First-principles data

Sc6MgIr5 (Immm); r2SCAN; states at the Fermi level per eV per atom of its element (Sc 3d) 0.30; states at the Fermi level per eV per atom of its element (Ir 5d) 0.15
Au3AgCu2 (P4/mmm, no. 123); r2SCAN; reflectance (450 nm) 50 %; reflectance (550 nm) 62 %; reflectance (633 nm) 77 %; reflectance (650 nm) 81 %
O3-NaTiS2 (R-3m); r2SCAN; field gradient Vzz (Na) -0.45 ×10²¹ V/m²; field gradient's asymmetry (Na) 0.00; quadrupole coupling size (Na) 1.13 MHz; highest NQR line (Na) 0.564 MHz; field gradient Vzz (Ti) -0.88 ×10²¹ V/m²; field gradient's asymmetry (Ti) 0.00
RuFe3Nb2 (P6_3/mmc, no. 194); r2SCAN; wavelength (dip in reflectance) 430 nm; reflectance (dip in reflectance) 57 %
Pb5BaS6 (C2/m, no. 12); r²SCAN+rVV10; field gradient Vzz (Ba) -1.73 ×10²¹ V/m²; field gradient's asymmetry (Ba) 0.02; quadrupole coupling size (Ba) 9.87 MHz; highest NQR line (Ba) 4.93 MHz
In4As2S3 (P1), no spin; r²SCAN+rVV10; density 4.73 g/cm³; cohesive energy 3.41 eV/atom
ScRbS2 (R-3m, no. 166), negative charge carriers (e⁻); HSE06 + spin-orbit coupling; highest power factor over relaxation time (300 K) 13 ×10¹⁰ W/(m K² s); highest power factor over relaxation time (600 K) 36 ×10¹⁰ W/(m K² s); highest power factor over relaxation time (900 K) 64 ×10¹⁰ W/(m K² s)
V2Co2O7 (P2_1/c, no. 14), temperature: 300; Boltzmann equation in r²SCAN+U (remark: without scattering by spins); mean lattice thermal conductivity in r2SCAN+U at 300 K 5.71 W/(m K); lattice thermal conductivity in its worst direction at 300 K by the Boltzmann equation in r2SCAN+U 4.89 W/(m K); ratio of the best direction's lattice thermal conductivity to the worst's at 300 K by the Boltzmann equation in r2SCAN+U 1.27
ScVO4 (100)/MgB7 (011) stack; r²SCAN+rVV10; work of separation 1.41 J/m²; shortest distance across 1.44 Å; interface dipole -0.0513 eV
Be3ZnSe4 (P-43m, no. 215); AFQMC on the volume (with the RPA's size correction); bulk modulus by AFQMC 77.8 GPa; volume by AFQMC 18.39 Å³ per atom; correction by AFQMC to the volume -0.8 %
Bi2Ge2Te5 (R3m, no. 160), at a temperature of 300 K; r²SCAN+rVV10; median speed (heat carriers along the worst direction) 1.2 km/s; median lifetime (heat carriers along the worst direction) 90 ps
monoclinic CoGe (C2/m, no. 12); r2SCAN; percent change of axes for 1 percent of volume (a) 0.47; percent change of axes for 1 percent of volume (b) 0.23; percent change of axes for 1 percent of volume (c) 0.26
AsO2 (P-1, no. 2); r²SCAN+rVV10; bulk modulus 35 GPa
MgMnF4 (P2/c); r²SCAN+U; bulk modulus 93 GPa
Ge (100)–TaB interface; r2SCAN; interface energy 1.93 J/m²
PdAs (Pnma, no. 62); r2SCAN; unscreened plasma energy of free electrons 5.72 eV; least unscreened plasma energy over polarisations 5.45 eV; lowest plasmon 17.99 eV; plasmonic quality −ε1/ε2 at 633 nm 0.69; sunlight absorbed by an opaque piece 31 %; daylight through a 10 nm film 27 %